Q: What does r2SCAN+rVV10 give for an orthorhombic SrSnO₃(010)/tetragonal BaTiO₃(100) stack?
A: The work of separation is 3.00 J/m², the shortest distance across the interface is 1.93 angstrom and the interface dipole potential step ΔV is -2.69 eV.

Task: estimate the r2SCAN+rVV10 result for LaAcS₃ (No. 62).
Answer: atomic volume 26.3 Å³ per atom

Q: What does r2SCAN give for La₈Co₂Ru (No. 12)?
A: The bulk resistivity times mean free path along the axis where the product is largest is 40.2 ×10⁻¹⁶ Ω m².

Task: estimate the r2SCAN result for TiNbGe4 (F222).
Answer: shear modulus G 96 GPa and Young's modulus (Y) 233 GPa

Q: What does r2SCAN give for MnGa3 (Pnma)?
A: The shear modulus G is 50.7 GPa, the Young's modulus (Y) is 121 GPa, the negative ratio of transverse to axial strain is 0.19, the ρ_calc is 6.92 g/cc, the incompressibility K is 64.5 GPa and the universal anisotropy index A^U is 0.46.

Q: What does PET-OMat-S (machine-learned potential) give for SrRu₃Ga₂ (No. 191)?
A: The lowest optical phonon frequency at Γ (imaginary shown as negative) is -97.73 cm⁻¹.

Task: estimate the r2SCAN result for Zn₄B₆O₁₃ (No. 217).
Answer: B/G 2.11, longitudinal elastic wave velocity (v_l) 8.76 km/s, v_t 4.72 km/s, mean sound velocity v_m 5.27 km/s, Debye temp. 753 K and minimum lattice thermal conductivity κ_min 2.3 W/mK

Q: What does r2SCAN give for Na₂CePaS₄ (No. 10)?
A: The net spin moment is 0.00 μB per atom.